{"compound": "FeInNpO6", "space_group": "P42nm, No. 102", "method": "r²SCAN+U", "electron density of states mass [m_e]": 1.6, "effective density of conduction states at 300 K [per cm³]": 5e+19, "distance to the next conduction band of its spin [eV]": 0.07, "distance to the conduction bottom of the other spin [eV]": 0.24, "hole mass [m_e]": 30, "hole density of states mass [m_e]": 21}
{"compound": "Sr4SCl6", "space_group": "P42/nmc, No. 137", "method": "r²SCAN+rVV10", "energy above hull [meV/atom]": 51, "cohesive energy [eV/atom]": 4.50, "density [g/cm³]": 3.02}
{"compound": "Pb5Si10C", "space_group": "P3m1, No. 156", "system": "on the lattice of Sn5Si10C", "method": "HSEsol", "density of states within about 0.4 eV of the Fermi level [states/eV per atom]": 0.201}
{"compound": "MnAlGe", "space_group": "I4mm", "system": "no spin", "method": "r2SCAN", "formation energy [eV per atom]": -0.05}
{"compound": "ordered WSe0.5S1.5", "space_group": "Pm, No. 6", "system": "N-for-Se substitution, in the growth that favours it most", "method": "r²SCAN+rVV10 with HSE06 band edges", "formation energy with Fermi level at valence band top (charge 0) [eV]": 1.43, "formation energy with Fermi level at valence band top (charge -1) [eV]": 1.52}
{"compound": "TiNiRhAl", "space_group": "F-43m, No. 216", "method": "r2SCAN", "formation energy [eV per atom]": -0.82}
{"compound": "Ba2ScPd7P3", "space_group": "I-4m2, No. 119", "method": "r2SCAN", "states at the Fermi level [per eV per atom]": 0.36}
{"compound": "Rb3PaPu2Te6", "space_group": "C2/m, No. 12", "method": "r²SCAN+rVV10", "formation energy [eV per atom]": -1.38}
{"compound": "strontium nitride iodide", "space_group": "R-3m, No. 166", "system": "holes", "method": "HSE06 with spin–orbit coupling", "remark": "The holes are so heavy that they may hop rather than move in bands, which the calculation assumes", "Seebeck coefficient at 600 K (doping 1e+18 per cm³) [μV/K]": 891, "Seebeck coefficient at 600 K (doping 1e+19 per cm³) [μV/K]": 693, "Seebeck coefficient at 600 K (doping 1e+20 per cm³) [μV/K]": 494, "Seebeck coefficient at 600 K (doping 1e+21 per cm³) [μV/K]": 296}
{"compound": "Y4Ga2O9", "space_group": "P21/c, No. 14", "method": "HSE06", "calculated band gap [eV]": 5.34}
{"compound": "Mg3Ag3Ga8", "space_group": "Immm, No. 71", "method": "r2SCAN", "formation energy [eV per atom]": -0.09}
{"compound": "molybdenum ditelluride", "space_group": "P-6m2, No. 187", "system": "holes", "method": "HSE06 with spin–orbit coupling", "Seebeck coefficient at 600 K (doping 1e+18 per cm³) [μV/K]": 590, "Seebeck coefficient at 600 K (doping 1e+19 per cm³) [μV/K]": 393, "Seebeck coefficient at 600 K (doping 1e+20 per cm³) [μV/K]": 204, "Seebeck coefficient at 600 K (doping 1e+21 per cm³) [μV/K]": 75}
{"compound": "La2NiBi", "space_group": "Pnma, No. 62", "method": "r²SCAN+rVV10", "quadrupole coupling size (Bi) [MHz]": 118, "highest NQR line (Bi) [MHz]": 19.1}
{"compound": "C2H7N3S2", "space_group": "P-1, No. 2", "method": "HSE06+D3", "remark": "doubtful: two programs disagree under rVV10", "hole mass (harmonic mean over directions) [m_e]": 4.619}
{"compound": "film of orthorhombic CoB(001) on hexagonal CdS(10-10)", "method": "r²SCAN+rVV10 with HSE06 band edges", "remark": "this method failed a lab check: a barrier's change between two metals on one substrate", "electron barrier [eV]": 0.423, "hole barrier [eV]": 1.77}
{"compound": "InGaB2N4", "space_group": "Amm2, No. 38", "system": "+3.6% uniaxial strain along [010]", "method": "PBEsol", "lowest optical phonon at the zone centre (negative if imaginary) [cm⁻¹]": -167.3, "mean electronic relative permittivity": 6.441, "long-wavelength refractive index (mean over directions)": 2.538}